Within r²SCAN+rVV10, CsPb3Br7 in C2/m, #12 is found to have a mean Bader charge (Cs) of 0.85 e, a mean Bader charge (Pb) of 1.21 e and a mean Bader charge (Br) of -0.64 e.
Within r2SCAN, Cr4AlSi in P4/mmm, #123 is found to have a mean Bader charge (Cr) of 0.00 e, a mean Bader charge (Al) of 0.57 e and a mean Bader charge (Si) of -0.58 e.
Ca2VWO6 in C2/m, #12 was studied in r²SCAN+U, where its mean Bader charge (Ca) equals 1.62 e, its mean Bader charge (V) equals 1.71 e, its mean Bader charge (W) equals 3.07 e and its mean Bader charge (O) equals -1.33 e.
V4WRu5 in P4/mmm was studied in r2SCAN, where its mean Bader charge (V) equals 1.13 e, its mean Bader charge (W) equals 0.57 e and its mean Bader charge (Ru) equals -1.02 e.
SrHg2Sn2 in C2/m, #12 was studied in r2SCAN, where its mean Bader charge (Sr) equals 1.43 e, its mean Bader charge (Hg) equals -0.55 e and its mean Bader charge (Sn) equals -0.16 e.
Within r2SCAN, In7IrVO8 in F-43m, #216 is found to have a mean Bader charge (In) of 1.35 e, a mean Bader charge (Ir) of -1.39 e, a mean Bader charge (V) of 2.09 e and a mean Bader charge (O) of -1.27 e.
Rb2KHg2F7 in I4/mmm was studied in r2SCAN, where its mean Bader charge (Rb) equals 0.91 e, its mean Bader charge (K) equals 0.92 e, its mean Bader charge (Hg) equals 1.30 e and its mean Bader charge (F) equals -0.76 e.
Ba2Zn3As2O2 in I4/mmm, #139 was studied in r2SCAN, where its mean Bader charge (Ba) equals 1.45 e, its mean Bader charge (Zn) equals 0.74 e, its mean Bader charge (As) equals -1.19 e and its mean Bader charge (O) equals -1.37 e.
SrEuAg2Te2F2 in P4mm, #99 was studied in r2SCAN, where its mean Bader charge (Ag) equals 0.15 e, its mean Bader charge (Sr) equals 1.62 e, its mean Bader charge (Eu) equals 1.58 e, its mean Bader charge (Te) equals -0.88 e and its mean Bader charge (F) equals -0.87 e.
C5H12ClNO in P21/c was studied in r²SCAN+rVV10, where its mean Bader charge (C) equals 0.17 e, its mean Bader charge (H) equals 0.19 e, its mean Bader charge (O) equals -1.19 e, its mean Bader charge (N) equals -1.15 e and its mean Bader charge (Cl) equals -0.76 e.
Within r²SCAN+U, BaCeI4 in C2/c, #15 is found to have a mean Bader charge (Ba) of 1.53 e, a mean Bader charge (Ce) of 1.42 e and a mean Bader charge (I) of -0.74 e.
Zr4Ag5 in I4/mmm, #139 was studied in r2SCAN, where its mean Bader charge (Zr) equals 0.99 e and its mean Bader charge (Ag) equals -0.74 e.
V2WRu in P4/mmm, #123 was studied in r2SCAN, where its mean Bader charge (V) equals 0.94 e, its mean Bader charge (W) equals -0.62 e and its mean Bader charge (Ru) equals -1.26 e.
Within r²SCAN+rVV10, K3AgSn3Se8 in P4/nbm, #125 is found to have a mean Bader charge (K) of 0.81 e, a mean Bader charge (Ag) of 0.29 e, a mean Bader charge (Sn) of 1.27 e and a mean Bader charge (Se) of -0.82 e.
YNiSn3 in I4mm, #107 was studied in r2SCAN, where its mean Bader charge (Y) equals 1.63 e, its mean Bader charge (Ni) equals -0.62 e and its mean Bader charge (Sn) equals -0.34 e.
Within r2SCAN, Sr3Cu2Ag4 in C2/m is found to have a mean Bader charge (Sr) of 1.38 e, a mean Bader charge (Cu) of -0.54 e and a mean Bader charge (Ag) of -0.77 e.
Within r2SCAN, Ti3VS6 in R-3 is found to have a mean Bader charge (Ti) of 1.75 e, a mean Bader charge (V) of 1.40 e and a mean Bader charge (S) of -1.11 e.
Within r2SCAN, SrMgRhGe2 in I-4m2, #119 is found to have a mean Bader charge (Sr) of 1.37 e, a mean Bader charge (Mg) of 1.57 e, a mean Bader charge (Rh) of -0.94 e and a mean Bader charge (Ge) of -1.00 e.
WMo3 in Fm-3m, #225 was studied in r2SCAN, where its mean Bader charge (W) equals -0.20 e and its mean Bader charge (Mo) equals 0.07 e.
Li2Ca3N6 in Pmma was studied in r2SCAN, where its mean Bader charge (Li) equals 0.88 e, its mean Bader charge (Ca) equals 1.39 e and its mean Bader charge (N) equals -0.93 e.
Within r²SCAN+rVV10, CuAs10 in P-1 is found to have a mean Bader charge (Cu) of 0.22 e and a mean Bader charge (As) of -0.02 e.
Within r2SCAN, Ba2Pt4CuAs3 in P-4m2 is found to have a mean Bader charge (Ba) of 1.31 e, a mean Bader charge (Pt) of -0.66 e, a mean Bader charge (Cu) of 0.20 e and a mean Bader charge (As) of -0.06 e.
HfSnF6 in C2/m, #12 was studied in r2SCAN, where its mean Bader charge (Hf) equals 2.92 e, its mean Bader charge (Sn) equals 1.75 e and its mean Bader charge (F) equals -0.78 e.
Mg3CuAg2 in P4/mmm, #123 was studied in r2SCAN, where its mean Bader charge (Mg) equals 1.55 e, its mean Bader charge (Cu) equals -1.63 e and its mean Bader charge (Ag) equals -1.51 e.
Within r2SCAN, Ba2PdZn3Ga4 in P-4m2, #115 is found to have a mean Bader charge (Ba) of 1.23 e, a mean Bader charge (Pd) of -0.76 e, a mean Bader charge (Zn) of -0.26 e and a mean Bader charge (Ga) of -0.23 e.
Within r²SCAN+rVV10, RbAgThCl6 in P-31c, #163 is found to have a mean Bader charge (Rb) of 0.89 e, a mean Bader charge (Ag) of 0.63 e, a mean Bader charge (Th) of 2.63 e and a mean Bader charge (Cl) of -0.69 e.
Bi3SbTe2 in C2/c, #15 was studied in r²SCAN+rVV10, where its mean Bader charge (Bi) equals 0.41 e, its mean Bader charge (Sb) equals -0.29 e and its mean Bader charge (Te) equals -0.47 e.
Within r2SCAN, CeNi9Si2 in I41/amd is found to have a mean Bader charge (Ce) of 1.60 e, a mean Bader charge (Ni) of -0.27 e and a mean Bader charge (Si) of 0.43 e.
Ta2NbS6 in C2/m was studied in r²SCAN+rVV10, where its mean Bader charge (Ta) equals 2.03 e, its mean Bader charge (Nb) equals 1.68 e and its mean Bader charge (S) equals -0.96 e.
Within r2SCAN, CaFeCoB2 in I-4m2, #119 is found to have a mean Bader charge (Ca) of 1.42 e, a mean Bader charge (Fe) of 0.04 e, a mean Bader charge (Co) of -0.18 e and a mean Bader charge (B) of -0.64 e.
Ba5AuN in C2/c was studied in r2SCAN, where its mean Bader charge (Ba) equals 0.74 e, its mean Bader charge (Au) equals -1.83 e and its mean Bader charge (N) equals -1.90 e.
Rb2Ge2Se5 in C2/c, #15 was studied in r²SCAN+rVV10, where its mean Bader charge (Rb) equals 0.83 e, its mean Bader charge (Ge) equals 1.04 e and its mean Bader charge (Se) equals -0.75 e.